Simulation summary

- TlSe-type thallium indium diselenide: DFT (r2SCAN) volume of the conventional unit cell 461.6 Å³, number of formula units Z 4
- Ir3Zn in I4/mmm: DFT (LDA) unit cell volume 109.5 Å³, number of atoms in the cell 8
- Sr2YF7 in R-3: DFT (r2SCAN) conventional cell volume (hexagonal axes) 2689 Å³, number of atoms in the cell 180, volume per atom 14.94 Å³
- ScTiZr6Cu4 in I4mm: HSEsol volume of the unit cell (24 atoms) 440.9 Å³, volume per atom 18.37 Å³
- Cu2ZnGeSeS3 in Cm: r2SCAN+rVV10 unit cell volume (Z = 2) 304.6 Å³
- CsRbSeS in P3m1: r2SCAN+rVV10 volume of the conventional unit cell 153.3 Å³, number of formula units Z 1
- LiGeSbTe3 in P3m1: r2SCAN+rVV10 volume of the unit cell (6 atoms) 166.7 Å³, volume per atom 27.79 Å³
- α-PbO2-type germanium dioxide in Pbcn: DFT (r2SCAN) unit cell volume (Z = 4) 109.5 Å³